Simulation summary

| formula | space group | system | theory | lattice thermal conductivity (a) [W/(m K)] | lattice thermal conductivity (b) [W/(m K)] | lattice thermal conductivity (c) [W/(m K)] |
|---|---|---|---|---|---|---|
| ZnCrTiS4 | Imma | at 300 K | r2SCAN meta-GGA | 11 | 12 | 12 |